| Crystal | Space group | Case | Theory | Peak thermoelectric power factor per relaxation time at 300 K [×10¹⁰ W/(m K² s)] | Peak thermoelectric power factor per relaxation time at 600 K [×10¹⁰ W/(m K² s)] | Peak thermoelectric power factor per relaxation time at 900 K [×10¹⁰ W/(m K² s)] |
|---|---|---|---|---|---|---|
| pyrochlore La2Ti2O7 | - | mobile electrons | r²SCAN with spin–orbit coupling | 13 | 31 | 37 |
| triclinic CdCON2H4Cl2 | P-1 | mobile electrons | HSE06 with spin–orbit coupling | 3.2 | 8.4 | 14 |